DFT results

PbTi2O6 (Pbcn), gap: HSE06, wavelength: 589, thickness: 500; r²SCAN with independent particles and HSE06's gap, at 589 nm; refractive index at 589 nm, if that lies below the direct gap 2.507; birefringence at 589 nm, if that lies below the direct gap 0.132
monoclinic AlNbO4, gap: HSE06, wavelength: 589, thickness: 500; r²SCAN with independent particles and HSE06's gap, at 589 nm; refractive index at 589 nm, if that lies below the direct gap 2.009; birefringence at 589 nm, if that lies below the direct gap 0.080